Computed values

Within r²SCAN+rVV10, an aluminum(111) [Fm3̄m]/Bi₂Te₂S(0001) [R3̄m] junction (remark: this method failed a lab check: work of separation) is found to have a work of separation of 0.439 J/m2. a TaIr₃(100) [Pm3̄m]/lanthanum phosphide (100) [Fm3̄m] junction was studied in r²SCAN+rVV10 (remark: this method failed a lab check: work of separation), where its work of separation equals 2.92 J/m2. a zinc tungstate (111) [P2/c]/indium niobate (111̄) [P2/c] junction was studied in r²SCAN+rVV10, where its work of separation equals 1.06 J/m2, its smallest cross-interface atomic separation equals 2.07 angstrom and its dipole-induced potential shift at the interface equals 0.45 eV. P63/mmc MoS2(0001) on Pnma BaBr2(001) was studied in r²SCAN+rVV10, where its work of separation equals 0.271 J/m2, its smallest cross-interface atomic separation equals 3.31 angstrom and its dipole-induced potential shift at the interface equals -0.145 eV. a BaMg₂Bi₂(101̄1) [P3̄m1]/Ca₄Sb₂O(001) [I4/mmm] junction was studied in r²SCAN+rVV10, where its work of separation equals 0.833 J/m2, its smallest cross-interface atomic separation equals 2.87 angstrom and its dipole-induced potential shift at the interface equals 0.0282 eV. Fm-3m LaMg3(110) on P21/m TaS3(10-1) was studied in r²SCAN+rVV10, where its work of separation equals 1.69 J/m2, its smallest cross-interface atomic separation equals 2.43 angstrom and its contact potential difference Φ(LaMg₃) − Φ(TaS₃) equals -1.18 eV. a magnesium dititanate (110) [Cmcm]/GeAsSe(001) [Pnna] junction was studied in r²SCAN+rVV10, where its work of separation equals 0.38 J/m2, its smallest cross-interface atomic separation equals 2.89 angstrom and its dipole-induced potential shift at the interface equals 0.18 eV. Within r²SCAN+rVV10, a zinc phosphide (001) [P4₂/nmc]/lanthanum oxytelluride (102) [I4/mmm] junction, coincidence cell 2 is found to have a work of separation of 0.660 J/m2, a smallest cross-interface atomic separation of 1.98 angstrom and a dipole-induced potential shift at the interface of 2.05 eV. a tantalum pentoxide (100) [C2/c]/HZO(102̄) [P2₁] [ferroelectric hafnia (210)] junction was studied in r²SCAN+rVV10, where its work of separation equals 2.01 J/m2, its smallest cross-interface atomic separation equals 2.01 angstrom and its dipole-induced potential shift at the interface equals 0.727 eV. Within r²SCAN+rVV10, a Zr₅Si₃(101̄0) [P6₃/mcm]/tungsten diselenide (0001) [P6₃/mmc] junction (remark: this method failed a lab check: work of separation) is found to have a work of separation of 1.34 J/m2. an iron rhodium (110) [Pm3̄m]/cadmium tin arsenide (110) [I4̄2d] junction was studied in r²SCAN+rVV10 (remark: this method failed a lab check: work of separation), where its work of separation equals 2.10 J/m2. Within r²SCAN+rVV10, a copper gallium telluride (110) [I4̄2d]/barium stannate (110) [Pm3̄m] junction is found to have a work of separation of 1.16 J/m2, a smallest cross-interface atomic separation of 1.88 angstrom and a dipole-induced potential shift at the interface of 0.299 eV. Pm-3m SrTiO3(110) on F-43m SiC(110) was studied in r²SCAN+rVV10, where its work of separation equals 3.02 J/m2, its smallest cross-interface atomic separation equals 1.67 angstrom and its dipole-induced potential shift at the interface equals -1.38 eV. I41/amd YSi2(001) on Pnma YScO3(001) was studied in r²SCAN+rVV10 (remark: this method failed a lab check: work of separation), where its work of separation equals 1.52 J/m2. a tin(110) [I4₁/amd]/tantalum disilicide (0001) [P6₄22] junction was studied in r²SCAN+rVV10, where its work of separation equals 1.97 J/m2, its smallest cross-interface atomic separation equals 2.62 angstrom and its contact potential difference Φ(Sn) − Φ(TaSi₂) equals 0.271 eV. Within r²SCAN+rVV10, a molybdenum dioxide (100) [P2₁/c]/tungsten disilicide (001) [I4/mmm] junction is found to have a work of separation of 2.29 J/m2, a smallest cross-interface atomic separation of 1.68 angstrom and a contact potential difference Φ(MoO₂) − Φ(WSi₂) of -0.21 eV. Fm-3m Au(100) on P63mc CdSe(10-10), fit 4 was studied in r²SCAN+rVV10 (remark: this method failed a lab check: work of separation), where its work of separation equals 0.973 J/m2. Within r²SCAN+rVV10, an indium antimonide (110) [F4̄3m]/YNiBi(110) [F4̄3m] junction is found to have a work of separation of 1.68 J/m2, a smallest cross-interface atomic separation of 2.58 angstrom and a dipole-induced potential shift at the interface of 0.33 eV. Within r²SCAN+rVV10, a Zr₂Ni(110) [I4/mcm]/titanium disilicide (001) [Fddd] junction is found to have a work of separation of 3.60 J/m2, a smallest cross-interface atomic separation of 2.67 angstrom and a contact potential difference Φ(Zr₂Ni) − Φ(TiSi₂) of -0.0559 eV. a SrHg(100) [Pm3̄m]/manganese arsenide (101̄0) [P6₃/mmc] junction was studied in r²SCAN+rVV10, where its work of separation equals 1.60 J/m2, its smallest cross-interface atomic separation equals 2.88 angstrom and its contact potential difference Φ(SrHg) − Φ(MnAs) equals -1.90 eV. Within r²SCAN+rVV10, a NbIr₃(100) [Pm3̄m]/niobium(110) [Im3̄m] junction is found to have a work of separation of 6.32 J/m2, a smallest cross-interface atomic separation of 2.65 angstrom and a contact potential difference Φ(NbIr₃) − Φ(Nb) of 0.35 eV. Within r²SCAN+rVV10, the beryllium oxide (101̄0)–gold(111) interface (remark: this method failed a lab check: a work of adhesion's change between two substrates) is found to have a work of separation of 0.60 J/m2, a work of adhesion (lesser of the work of separation and twice the metal surface energy) of 0.60 J/m2 and an equilibrium contact angle of 120 °. an indium(101) [I4/mmm]/yttrium monoselenide (100) [Fm3̄m] junction was studied in r²SCAN+rVV10, where its work of separation equals 1.06 J/m2, its smallest cross-interface atomic separation equals 3.18 angstrom and its contact potential difference Φ(In) − Φ(YSe) equals 1.19 eV. Within r²SCAN+rVV10, a niobium diarsenide (201̄) [C2/m]/zirconium(101̄0) [P6₃/mmc] junction is found to have a work of separation of 3.67 J/m2, a smallest cross-interface atomic separation of 2.57 angstrom and a contact potential difference Φ(NbAs₂) − Φ(Zr) of 1.26 eV.